Simulation summary

At the r²SCAN+rVV10 level, CdAs2 (space group Pna21) shows an isochoric specific heat at 298 K of 0.270 J/(g K). According to rVV10, triclinic C10H7Bi3 (space group P-1) (at the lattice parameters of C10H7Sb3) (remark: doubtful) has a hole mass (harmonic mean over directions) of 0.592 m_e. At the DFT-HSE06 level, C13H15AlN2 (space group P-1) shows a calculated least direct gap of 2.92 eV and a calculated band gap with spin-orbit coupling of 2.84 eV. According to r²SCAN+rVV10, a randomly mixed alloy of In0.892Ga0.108P (space group F-43m) has a formation energy of -0.36 eV per atom. According to rVV10, a nanosheet of monoclinic ordered PtS0.5Te1.5 (space group C2/m) (1-layer slab) has a surface ionization energy of 4.84 eV. According to r²SCAN+rVV10, Co(0001) on ZnO(10−10) (wurtzite type) (remark: this method failed a lab check: a work of adhesion's change between two substrates) has a work of separation of 1.79 J/m², a work of adhesion (at most twice the metal's surface energy) of 1.79 J/m² and a contact angle of 107 degrees. At the DFT-r2SCAN level, monoclinic YAg2Au8 (space group C2/m) shows a permittivity at 633 nm (ε1) of -14 and a permittivity at 633 nm (ε2) of 14. According to r²SCAN+rVV10, triclinic C11H11IN2O2 (space group P-1) has a calculated band gap of 2.01 eV. According to DFT-r2SCAN, hexagonal Ti6PtSb2 (space group P-62m) has a width of hyperbolic range of 0.00 eV and a mean interband ε2 from 800 to 2500 nm of 39. At the PET-OMat-S (machine-learned potential) level, triclinic MnCr2Se4 (space group P-1) (remark: doubtful) shows a formation energy of -0.52 eV per atom. At the r²SCAN+rVV10 level, C18H8B2N4O4 (space group P-1) shows an electron mass (at 4° from b) of 1.5 m_e, an electron mass (at 13° from the normal to the ab plane) of 5.9 m_e and an electron mass (at 3° from the normal to the bc plane) of 27 m_e. According to DFT-r2SCAN, 119Sn Mössbauer spectroscopy of tetragonal Ca2Ni4SnAs3 (space group P-4m2) has an isomer shift against CaSnO3 or SnO2 (Sn) of 1.88 mm/s, a quadrupole splitting (Sn) of 1.76 mm/s, a field gradient Vzz (Sn) of -21.2 ×10²¹ V/m² and a field gradient's asymmetry (Sn) of 0.00. According to DFT-r2SCAN, LaNi6In6 (space group Immm) has a nearest neighbours (Ni–Ni) of 2.64 Å, a nearest neighbours (Ni–In) of 2.67 Å and a nearest neighbours (La–In) of 3.02 Å. At the DFT-r2SCAN level, monoclinic YBi2InO6 (space group P2_1/c) shows a rms displacement along one axis at 0 K (Y) of 0.036 Å, a rms displacement along one axis at 0 K (Bi) of 0.032 Å, a rms displacement along one axis at 0 K (In) of 0.033 Å and a rms displacement along one axis at 0 K (O) of 0.061 Å. At the DFT-r2SCAN level, CaPdF5 (space group C2/c) shows an electron mass (along b) of 1.4 m_e, an electron mass (at 7° from the normal to the bc plane) of 5.5 m_e and an electron mass (at 7° from c) of 9.2 m_e. At the DFT-r2SCAN level, monoclinic KGdW2O8 (potassium gadolinium tungstate) (space group C2/c) (temp. 600 K) shows a frequency below which heat is carried in 100 nm grains (50%) of 60 cm-1 and a frequency below which heat is carried in 100 nm grains (90%) of 640 cm-1.